{"compound": "anti-CdI2-type Ta2C", "system": "evaluated at temperature T = 600 K", "method": "r2SCAN", "median mean free path of heat-carrying phonons [nm]": 140, "median phonon group velocity (heat-carrying modes) [km/s]": 2.1, "median relaxation time of heat-carrying phonons [ps]": 46}
{"compound": "MoSr2Li3O6", "space_group": "C2/m, no. 12", "method": "r2SCAN+U", "nearest-neighbour bond length d(Li–O) [angstrom]": 1.95, "nearest-neighbour bond length d(Mo–O) [angstrom]": 1.98, "nearest-neighbour bond length d(Sr–O) [angstrom]": 2.46}
{"compound": "cubic AcH2(111) on top of hexagonal CdSe(10-10)", "method": "r2SCAN+rVV10", "minimum distance across the interface d_min [angstrom]": 3.13, "interface dipole Δ [eV]": -2.17}
{"compound": "a-Ca0.9B0.1O1.05/GaN", "method": "r2SCAN", "remark": "a learned potential made the glass", "mass density of the insulator [g cm⁻³]": 2.69, "optical permittivity of the dielectric": 3.04}
{"compound": "IrPt3O8", "space_group": "P6_3mc, no. 186", "method": "r2SCAN", "⟨q_Bader⟩(Pt) [e]": 1.62, "⟨q_Bader⟩(Ir) [e]": 1.78, "⟨q_Bader⟩(O) [e]": -0.83}
{"compound": "BiMnO5P", "space_group": "P-1, no. 2", "method": "r2SCAN+U", "elastic modulus c45 [GPa]": 22.5, "elastic modulus c46 [GPa]": 2.5, "elastic modulus c56 [GPa]": 8.9}
{"compound": "Mn3TaHf2", "space_group": "P6_3/mmc, no. 194", "method": "r2SCAN", "remark": "metallic, and in good metals electrons carry most of the heat", "bulk-to-shear modulus ratio": 1.49, "vl [km/s]": 4.18, "transverse sound velocity [km/s]": 2.49, "mean sound velocity vm [km/s]": 2.75, "ΘD [K]": 321, "theoretical minimum κL [W/(m·K)]": 0.78}
{"compound": "LaH2 on ZnO(0001)", "method": "r2SCAN with HSE06 band edges", "remark": "this method failed its lab check", "n-type SBH [eV]": -0.60, "p-type SBH [eV]": 3.10}
{"compound": "Sr3As2", "space_group": "Fdd2, no. 43", "method": "optB88-vdW", "calculated Eg (direct) [eV]": 0.996}
{"compound": "BaMg5As4", "space_group": "P-3m1", "system": "Ba vacancy, in the growth that favours it most", "method": "r2SCAN with HSE06 band edges", "formation energy at the VBM for charge state +2 [eV]": 2.65, "formation energy at the VBM for charge state 0 [eV]": 2.05, "formation energy at the VBM for charge state -1 [eV]": 2.06, "formation energy at the VBM for charge state -2 [eV]": 2.10}
{"compound": "ZnRa2SeO6", "space_group": "Fm-3m, no. 225", "method": "PBEsol", "remark": "doubtful: the cell is unstable against strain in DFT", "elastic modulus C11 [GPa]": 116.5, "elastic modulus C12 [GPa]": 126.7, "elastic modulus C44 [GPa]": 88.74}
{"compound": "Pb3BiP3O12", "space_group": "Cc, no. 9", "method": "revPBE+D3", "remark": "it relaxed far from the starting structure", "calculated direct band gap [eV]": 3.90}
{"compound": "La8Sb2Te4SeS", "space_group": "C2/m", "method": "r2SCAN", "average volume per atom [Å3/atom]": 32.7}
{"compound": "Mn4PtPd2Co2", "space_group": "C2/m, no. 12", "method": "r2SCAN", "remark": "doubtful: it includes the strain energy of another functional's geometry", "energy of mixing ΔE_mix (reference states: Co2Pd3Mn4 and Co2Pt3Mn4, both in space group C2/m) [meV atom⁻¹]": -14.38}
{"compound": "Al5Sb3Te3", "space_group": "I2_12_12_1, no. 24", "method": "r2SCAN+rVV10", "bulk modulus K [GPa]": 41}
{"compound": "CuSc2C2", "space_group": "I4/mmm, no. 139", "method": "r2SCAN", "average volume per atom [Å3/atom]": 13.3}
{"compound": "Rh2CoHf", "space_group": "P4/mmm, no. 123", "method": "r2SCAN", "unscreened Drude plasma energy [eV]": 4.93, "lowest bare plasma energy over all polarisations [eV]": 4.88, "lowest plasmon energy [eV]": 10.20, "fraction of incident sunlight absorbed by an opaque specimen [%]": 45, "daylight transmittance of a 10 nm film [%]": 17, "energy width ΔE of the hyperbolic window [eV]": 0.00}
{"compound": "SnHfSe4", "space_group": "P2/m, no. 10", "method": "r2SCAN+rVV10", "real part ε1 of the complex permittivity for 633 nm light": 9.3, "optical dielectric constant (imaginary part, 633 nm)": 9.6}
{"compound": "Pd2YSb2", "space_group": "P4/nmm, no. 129", "method": "r2SCAN", "average Bader volume per Y atom [Å3]": 17.8, "average Bader volume per Pd atom [Å3]": 21.5, "average Bader volume per Sb atom [Å3]": 24.8}
{"compound": "RuI2Br", "space_group": "Ama2", "method": "r2SCAN+rVV10", "magnitude of the spin contribution to the ruthenium magnetic moment in the presence of SOC [μ_B]": 0.70, "total ms (with SOC) [μB per formula unit]": 0.97}
{"compound": "InRbPo2", "space_group": "I4/mcm, no. 140", "method": "r2SCAN shifted to the HSE06 gap + spin-orbit coupling", "n(0)": 3.00, "high-frequency dielectric constant": 9.01, "RI at 589 nm": 3.24, "long-wavelength Δn": 0.496, "birefringence at 589 nm": 0.803, "photon energy hν at the 1 per micron onset of direct absorption [eV]": 1.35}
{"compound": "PtNiVNb", "space_group": "Pmmm, no. 47", "method": "r2SCAN", "energy width ΔE of the hyperbolic window [eV]": 0.00, "interband ε2 averaged over 800–2500 nm": 47}
{"compound": "Al2MgS4", "space_group": "Pnma, no. 62", "method": "r2SCAN", "magnesium phonon band centre [1/cm]": 222, "aluminum phonon band centre [1/cm]": 306, "sulfur phonon band centre [1/cm]": 262}
{"compound": "Mn2MgO3", "space_group": "C2/m, no. 12", "method": "WC", "largest single-site spin moment (m_max) [μ_B]": 4.371}
{"compound": "SnIr2RhMg2Y3", "space_group": "Amm2, no. 38", "system": "119Sn Mössbauer spectrum", "method": "r2SCAN", "Sn isomer shift relative to CaSnO3 or SnO2 [mm/s]": 1.66, "electric quadrupole splitting at the tin nucleus [mm/s]": -0.21, "EFG tensor eigenvalue Vzz for Sn [×10²¹ V/m²]": 2.19, "ηQ(Sn)": 0.93}
{"compound": "CdK4P2", "space_group": "R-3m, no. 166", "method": "r2SCAN+rVV10 shifted to the HSE06 gap", "ordinary refractive index at 589 nm": 2.35, "refractive index n in the crystallographic c direction at λ = 589 nm": 3.34}
{"compound": "Bi2SbTe3", "space_group": "P-3m1, no. 164", "method": "Boltzmann equation in r2SCAN+D4", "relative coherence contribution to the lattice thermal conductivity at 300 K (BTE, r2SCAN) [%]": 6.82, "mode-averaged phonon linewidth normalized by frequency at 300 K in r2SCAN with van der Waals corrections [%]": 2.0}
{"compound": "tetragonal AlGaAs2(001) [zincblende (100)] with a pyrite CoS2(100) overlayer", "method": "r2SCAN+rVV10 with HSE06 band edges", "remark": "this method failed a lab check: a barrier's change between two metals on one substrate", "n-type SBH [eV]": 1.33, "p-type SBH [eV]": 0.417}
{"compound": "hexagonal WO3", "space_group": "P6_3/mcm, no. 193", "system": "free carriers (electrons)", "method": "HSE06 + spin-orbit coupling", "Seebeck coefficient S at T = 300 K and doping concentration 1e+18 cm⁻³ [μV K⁻¹]": -390, "Seebeck coefficient S at T = 300 K and doping concentration 1e+19 cm⁻³ [μV K⁻¹]": -204, "Seebeck coefficient S at T = 300 K and doping concentration 1e+20 cm⁻³ [μV K⁻¹]": -92, "Seebeck coefficient S at T = 300 K and doping concentration 1e+21 cm⁻³ [μV K⁻¹]": -31}
{"compound": "AgErS2", "space_group": "I4_1md, no. 109", "system": "free carriers (electrons)", "method": "HSE06", "Seebeck coefficient S at T = 900 K and doping concentration 1e+18 cm⁻³ [μV K⁻¹]": -495, "Seebeck coefficient S at T = 900 K and doping concentration 1e+19 cm⁻³ [μV K⁻¹]": -303, "Seebeck coefficient S at T = 900 K and doping concentration 1e+20 cm⁻³ [μV K⁻¹]": -156, "Seebeck coefficient S at T = 900 K and doping concentration 1e+21 cm⁻³ [μV K⁻¹]": -123}
{"compound": "Tl2MnSnTe4", "space_group": "I-42m", "method": "CAM-B3LYP", "largest single-site spin moment (m_max) [μ_B]": 4.636}
{"compound": "tetragonal MgF2(110) on top of cubic VN(100)", "method": "r2SCAN+rVV10", "remark": "this method missed its lab check", "out-of-plane static dielectric constant of the film": 5.39}